According to DFT (LDA), tetragonal FeGeAl (I4mm) has a cell volume V (6 atoms) of 75.01 Å³. According to DFT-r2SCAN, tetragonal Ni2Pt2Co3Fe3 (P4mm) has a cell volume V (Z = 1) of 120.9 Å³ and a volume per atom of 12.09 Å³. At the DFT-PBE level, monoclinic TaLiNa2O4 (P2/c) shows a cell volume V of 183.0 Å³, a number of atoms in the cell of 16 and a volume per atom of 11.44 Å³. At the SevenNet-0 (machine-learned potential) level, rhombohedral AuCa2O2Br (R-3m) shows a cell volume V (hexagonal axes, Z = 3) of 372.4 Å³. At the PET-OMat-S (machine-learned potential) level, hcp Ag (P6_3/mmc) shows a cell volume V (2 atoms) of 35.70 Å³. At the DFT-r2SCAN level, monoclinic MgBe2P2O8 (P2_1/c) shows a cell volume V (Z = 2) of 259.5 Å³. At the DFT-r2SCAN level, tetragonal Ga2Ir2NiCrTi2 (P-4m2) shows a cell volume V of 110.2 Å³ and a number of formula units Z of 1. At the r²SCAN+rVV10 level, 2D layered perovskite Cs3Sb2I9 shows a cell volume V (14 atoms) of 631.0 Å³ and a volume per atom of 45.07 Å³. According to DFT-HSE06, Mo2CrRuN4 (P-3m1) has a cell volume V of 75.19 Å³ and a number of formula units Z of 1. At the optB86b-vdW level, rock-salt CdO shows a cell volume V (Z = 4) of 105.1 Å³. At the DFT-PBEsol level, orthorhombic Au2Ca (Imma) shows a cell volume V (Z = 4) of 260.7 Å³ and a volume per atom of 21.73 Å³. At the r²SCANh level, rhombohedral Ti15MnS32 (R-3m) shows a cell volume V (hexagonal axes) of 2822 Å³ and a number of formula units Z of 3. At the r²SCAN+D3(BJ) level, BaSrZn2O2S2 (P3m1) shows a cell volume V of 159.9 Å³ and a number of formula units Z of 1. At the DFT-HSE06 level, monoclinic Al3InN4 (Cm) shows a cell volume V of 185.0 Å³ and a number of atoms in the cell of 16. At the DFT-r2SCAN level, hexagonal Al2Cu3Y (P6/mmm) shows a cell volume V (Z = 1) of 94.26 Å³. According to PET-MAD-S 1.6 (machine-learned potential), ZrPtS4 (Imma) has a cell volume V of 523.3 Å³, a number of formula units Z of 4 and a volume per atom of 21.80 Å³.